Calculated properties

Crystal	Space group	Theory	Result
ZnCdS₂	No. 115	PBEsol	ρ 4.606 g/cm³; nearest-neighbor distance averaged over all atoms 2.380 Å; Zn–neighbour distance averaged over the 4 closest atoms 2.337 Å; Cd–neighbour distance averaged over the 4 closest atoms 2.508 Å
Li₈Fe₃N₆	No. 9	r²SCAN	ρ 3.10 g/cm³; atomisation energy per atom 3.76 eV atom⁻¹; density of states at the Fermi energy 0.057 per eV per atom
Ba2AuP2	C2/m	PBE	ρ 5.86 g/cm³; formation energy ΔEcp relative to the most competing phases 58 meV per atom; atomisation energy per atom 3.67 eV atom⁻¹; density of states at the Fermi energy 0.13 per eV per atom
TlZnBr₃	No. 221	r2SCAN+rVV10	ρ 6.17 g/cm³; formation energy ΔEcp relative to the most competing phases 90 meV per atom; atomisation energy per atom 2.61 eV atom⁻¹
Tl₃AsO₄	No. 173	r2SCAN+rVV10	ρ 7.93 g/cm³; formation energy ΔEcp relative to the most competing phases -79 meV per atom; atomisation energy per atom 3.89 eV atom⁻¹
ThIrAs	No. 198	r²SCAN	ρ 11.88 g/cm³; atomisation energy per atom 6.34 eV atom⁻¹; density of states at the Fermi energy 0.01 per eV per atom
Cu₃TiO₄	No. 58	r²SCAN	ρ 5.37 g/cm³; atomisation energy per atom 5.06 eV atom⁻¹
Na₅SbS₄I₂	No. 38	r2SCAN+rVV10	ρ 2.98 g/cm³; formation energy ΔEcp relative to the most competing phases 54 meV per atom; atomisation energy per atom 3.04 eV atom⁻¹